DFT results

Q: What does r2SCAN with spin–orbit coupling give for ScCo2In (space group Pmma)?
A: The anisotropy constant K is 0.59 MJ/m³ and the E_MCA is 0.12 meV per magnetic atom.

Task: estimate the r2SCAN with spin–orbit coupling result for BaIrF6 (space group R-3).
Answer: anisotropy constant K -13.5 MJ/m³, E_MCA -11 meV per magnetic atom and spin magnetisation 0.09 T